Computed values

Boltzmann equation in r²SCAN run on LaGaSe₂ (Pm) finished: relative coherence contribution to the lattice thermal conductivity at 300 K (BTE, r2SCAN) = 2.23 %, κL anisotropy (max/min) at 300 K from the r²SCAN phonon BTE = 1.26, smallest eigenvalue of the κL tensor at 300 K (r2SCAN-BTE) = 2.85 W/m-K, r2SCAN BTE mode-averaged phonon linewidth normalized by frequency at 300 K = 1.67 %, r2SCAN BTE lattice thermal conductivity at 300 K, averaged over x, y and z = 3.16 W/m-K
Boltzmann equation in r²SCAN run on In₂GeS (I4̄2d) finished: relative coherence contribution to the lattice thermal conductivity at 300 K (BTE, r2SCAN) = 1.53 %, κL anisotropy (max/min) at 300 K from the r²SCAN phonon BTE = 1.04, smallest eigenvalue of the κL tensor at 300 K (r2SCAN-BTE) = 7.85 W/m-K, r2SCAN BTE mode-averaged phonon linewidth normalized by frequency at 300 K = 1.02 %, Tr(κL)/3 (r2SCAN, T = 300 K) = 8.05 W/m-K